When amorphous Fe51B20Ni18Nb11 is calculated with r2SCAN meta-GGA (remark: a learned potential made the glass; this method failed its lab check), the lattice thermal conductivity κL at 300 K is 0.83 W/m-K.